First-principles data

## Hf2AsP [P63/mmc]
r2SCAN results
ρ (I ∥ a) at 300 K: 22 μΩ·cm
c-axis resistivity at 300 K: 36 μΩ·cm